Within DD-r2SCANH, Be2B2O5 in Cm is found to have an excess of the smallest direct bandgap over the fundamental bandgap at the DD-r2SCANH level of 0.02 eV.
Within DD-r2SCANH with spin-orbit coupling, MgRbCsGeTe4 in I222, orthorhombic is found to have an excess of the smallest direct bandgap over the fundamental bandgap at the DD-r2SCANH level of 0.49 eV.
Within DD-r2SCANH, Al2C3N6 in R-3c, rhombohedral is found to have an excess of the smallest direct bandgap over the fundamental bandgap at the DD-r2SCANH level of 0.02 eV.
VAl3O7 in R3, rhombohedral was studied in DD-r2SCANH, where its excess of the smallest direct bandgap over the fundamental bandgap at the DD-r2SCANH level equals 0.18 eV.
Al2MgPo4 in I-4, tetragonal was studied in DD-r2SCANH with spin-orbit coupling, where its excess of the smallest direct bandgap over the fundamental bandgap at the DD-r2SCANH level equals 0.00 eV.
Within DD-r2SCANH with spin-orbit coupling, SnBeCuLiS4 in I-4, tetragonal is found to have an excess of the smallest direct bandgap over the fundamental bandgap at the DD-r2SCANH level of 0.00 eV.
WBSe3 in R3m, rhombohedral was studied in DD-r2SCANH with spin-orbit coupling, where its excess of the smallest direct bandgap over the fundamental bandgap at the DD-r2SCANH level equals 0.17 eV.
Within DD-r2SCANH with spin-orbit coupling, CuNaO in I4/mmm, tetragonal is found to have an excess of the smallest direct bandgap over the fundamental bandgap at the DD-r2SCANH level of 0.18 eV.
Within DD-r2SCANH with spin-orbit coupling, Ag2GeO3 in P212121 is found to have an excess of the smallest direct bandgap over the fundamental bandgap at the DD-r2SCANH level of 0.02 eV.
Within DD-r2SCANH with spin-orbit coupling, N2SeS2O2 in C2/c, monoclinic is found to have an excess of the smallest direct bandgap over the fundamental bandgap at the DD-r2SCANH level of 0.02 eV.
Within DD-r2SCANH with spin-orbit coupling, benitoite-type SnBaSi3O9 is found to have an excess of the smallest direct bandgap over the fundamental bandgap at the DD-r2SCANH level of 0.23 eV.
Zn3Rb2S4 in Ibam, orthorhombic was studied in DD-r2SCANH with spin-orbit coupling, where its excess of the smallest direct bandgap over the fundamental bandgap at the DD-r2SCANH level equals 0.00 eV.
AlLuO2F2 in C2/c, monoclinic was studied in DD-r2SCANH with spin-orbit coupling, where its excess of the smallest direct bandgap over the fundamental bandgap at the DD-r2SCANH level equals 0.00 eV.
Within DD-r2SCANH with spin-orbit coupling, Bi2O2Se in I4/mmm is found to have an excess of the smallest direct bandgap over the fundamental bandgap at the DD-r2SCANH level of 0.85 eV.